Crystal, Space group, System, Functional, γ [mJ/(mol K²)], observed
CuCo4Nb, "F-43m, No. 216", -, PBEsol+DMFT, 45.210, -
WNi2, -, "(110) film, about 11 Å thick ({111} on the underlying cubic axes)", PBEsol+DMFT, 5.781, -
ReNb3Se8, "Cm, No. 8", -, PBEsol+DMFT, 20.60, -
CuCa2S3, "Immm, No. 71", -, PBEsol+DMFT, 1.656, -
fcc Rh, -, -, PBEsol+DMFT, 3.691, Sommerfeld coefficient = 4.7 mJ/(mol K²) (fcc)
Ga2ZnV, -, "(100) film, about 9 Å thick, with Ti for the outermost V", PBEsol+DMFT, 12.612, -
Sn2In3RhSc3, "P-62m, No. 189", -, PBEsol+DMFT, 7.137, -
Co2ZrMg, "Fm-3m, No. 225", +3% biaxial strain in the (110) plane, PBEsol+DMFT, 4.300, -
Fe2CrCSn, "P4/mmm, No. 123", +1% biaxial strain in the (001) plane, PBEsol+DMFT, 67.75, -
Ruddlesden–Popper V2Sr3O7, "I4/mmm, No. 139", -, PBEsol+DMFT, 18.76, -
PtFe3, "P6_3/mmc, No. 194", -, PBEsol+DMFT, 72.68, -
Sn2VS3Se3, "R3, No. 146", -1.2% biaxial strain in the (0001) plane, PBEsol+DMFT, 9.459, -